r²SCAN predicts that Mn₃Fe₄ (I4/mmm) has a density of 7.29 g/cm³.

r²SCAN gives MgHf₂P₃ (P3̄m1) a formation energy of -1.19 eV per atom.

HSE gives a (110)-oriented surface of ordered Ge₀.₁₂₅Si₀.₈₇₅ (P4̄3m) (GeSi₃ termination above 4 Si, from the bulk band edges) a surface ionization energy of 5.39 eV.

r²SCAN predicts that Fe₅Ni₆Si (C2/m) has a shear modulus of 83 GPa and a Young's modulus of 219 GPa.

r²SCAN gives Ag5AuSe4 (C2/m) a mean Bader charge (Ag) of 0.31 e, a mean Bader charge (Au) of 0.14 e and a mean Bader charge (Se) of -0.43 e.

r2SCAN+U predicts that CaTi2O4 (Pmmn) has an electrons per atom (filled shells, Ti 3d) of 2.2, a band centre from the valence band top (filled shells, Ti 3d) of -3.56 eV, an electrons per atom (filled shells, O 2p) of 5.1 and a band centre from the valence band top (filled shells, O 2p) of -4.93 eV.

r2SCAN with HSE06 band edges gives K on Ba's site in BaY2O4 (Pnma) a unpaired electrons (charge +1) of 0.00, a unpaired electrons (charge 0) of 1 and a unpaired electrons (charge -1) of 0.00.

r²SCAN gives LiTaCo2B8 (Amm2) a volume of 8.1 Å³ per atom.

r²SCAN predicts that Ta₆Nb₅Ir (Immm) has a states at the Fermi level per eV per atom of its element (Ta 5d) of 0.75, a states at the Fermi level per eV per atom of its element (Nb 4d) of 0.94 and a states at the Fermi level per eV per atom of its element (Ir 5d) of 0.24.

r2SCAN+U gives AgCoF5 (C2/c) a shear modulus of 21 GPa and a Young's modulus of 52 GPa.

r2SCAN+U shifted to the HSE06 gap gives KCoTiO4 (I-4) a refractive index at 589 nm (across c) of 1.91 and a refractive index at 589 nm (along c) of 1.86.

r2SCAN+rVV10 gives Ag₂ScCl₇ (C2/c) a largest atomic moment of 0.29 μB, a magnetisation of 0.00 T and a lead of parallel spins over the best other order of -20 meV per magnetic atom.

r²SCAN predicts that Al2C (R-3m) has a density of 2.76 g/cm³, an energy above competing phases of 143 meV/atom, a cohesive energy of 4.96 eV/atom and a states at Fermi level of 0.16 per eV per atom.

r2SCAN with HSE06 band edges gives an aluminum-on-nitrogen antisite in β-Ca₃Al₂N₄ (site 8f at 0.12 0.32 0.02, in the growth that favours it most) a formation energy with Fermi level at valence band top (charge +4) of -0.68 eV, a formation energy with Fermi level at valence band top (charge +1) of 4.54 eV, a formation energy with Fermi level at valence band top (charge 0) of 6.31 eV, a formation energy with Fermi level at valence band top (charge -1) of 8.81 eV and a formation energy with Fermi level at valence band top (charge -2) of 11.98 eV.

r2SCAN shifted to the HSE06 gap gives Dy₃CuGeS₇ (P6₃) a refractive index at 589 nm (across c) of 2.78 and a refractive index at 589 nm (along c) of 2.71.

r²SCAN predicts that Sc₄CoNi (C2/c) has a mean Bader basin volume (Sc) of 14.4 Å³, a mean Bader basin volume (Co) of 25.6 Å³ and a mean Bader basin volume (Ni) of 32.5 Å³.

r2SCAN+rVV10 predicts that the titanium nitride (100)/germanium(100) interface (remark: this method failed a lab check: work of separation) has a work of separation of 1.15 J/m².

HSE predicts that a complex of an aluminum-on-lanthanum substitution and a zirconium-on-lanthanum substitution in A-type lanthana has a binding energy (positive if they attract) (Al_La(0) + Zr_La(+1) → Al_La–Zr_La(+1)) of 0.32 eV and a binding energy (positive if they attract) (Al_La(0) + Zr_La(-1) → Al_La–Zr_La(-1)) of 0.55 eV.

r²SCAN predicts that Mn₃RhS₆ (R3̄) has a vibrational free energy (50 K) of 39 meV/atom, a vibrational free energy (100 K) of 36 meV/atom, a vibrational free energy (200 K) of 22 meV/atom, a vibrational free energy (298 K) of -3 meV/atom, a vibrational free energy (600 K) of -121 meV/atom and a vibrational free energy (1000 K) of -335 meV/atom.

r2SCAN+rVV10 predicts that the TaIr₃(111)/rhombohedral molybdenum disulfide (0001) interface has a shortest distance across of 2.34 Å and an interface dipole of 0.62 eV.

r2SCAN+rVV10 shifted to the HSE06 gap gives NaLaTeS (R3̄m) a refractive index at long wavelengths of 2.35, an electronic permittivity of 5.54, a refractive index at 589 nm of 2.51, a birefringence at long wavelengths of 0.008, a birefringence at 589 nm of 0.016 and a Abbe number of 12.

rMS-RPBEl predicts that RhGaS (Pmn2₁) has a volume of 16.2 Å³ per atom.

r2SCAN+rVV10 predicts that C₈H₄F₄N₂O₄ (C2/c) has a formation energy of -0.47 eV per atom.

r²SCAN gives a neutral Sr vacancy in SrN (C2/m) (site 4i at 0.35 0 0.11, Sr-rich) a unrelaxed formation energy of 4.61 eV and a change of net moment of 2 μB.

r²SCAN predicts that Hf₄Rh₇Sn₆ (Im3̄m) has a plasma frequency of 1.77 eV, a rms Fermi velocity of 2.24 ×10⁵ m/s and a resistivity times mean free path of 37.5 ×10⁻¹⁶ Ω m².

r2SCAN+rVV10 with HSE06 band edges gives interstitial H in HfS2 (R-3m) (in the growth that favours it most) (remark: further charges may be stable) a formation energy with Fermi level at valence band top (charge +1) of -0.03 eV and a formation energy with Fermi level at valence band top (charge -1) of 3.38 eV.

r²SCAN gives Ba₂InF₈ (P1̄) a quadrupole coupling size (In) of 123 MHz and a highest NQR line (In) of 20.2 MHz.

r2SCAN+rVV10 gives a-Te₀.₄As₀.₃₈Ge₀.₂₂ (remark: a learned potential made the glass) a harmonic heat capacity (500 K) of 0.257 J/(g K) and a harmonic heat capacity (600 K) of 0.258 J/(g K).

r2SCAN+U gives NiRhO2 (R-3m) a log moment slope with log volume of 1.10 and a hydrostatic bulk modulus of 155 GPa.

a dielectric-dependent hybrid + spin-orbit coupling gives β-Al0.75In0.25GaO3/β-Al0.5In0.5GaO3 on β-Al0.5In0.5GaO3(010) (remark: this method failed a lab check: barrier for holes) a hole barrier from the first layer into the second of -0.147 eV.

r2SCAN+D3(BJ) gives UO₂Br (Cmcm) (+2.4% uniaxial strain along [100], other dimensions held) a largest spin moment on one atom of 0.887 μB, an energy relative to the unstrained cell of 13.10 meV/atom and a uniaxial stress, positive in tension of 8.133 GPa.

HSE06 + spin-orbit coupling gives electrons in β-calcium nitride a Seebeck coefficient at 900 K (doping 1e+18 per cm³) of -481 μV/K, a Seebeck coefficient at 900 K (doping 1e+19 per cm³) of -286 μV/K and a Seebeck coefficient at 900 K (doping 1e+20 per cm³) of -118 μV/K.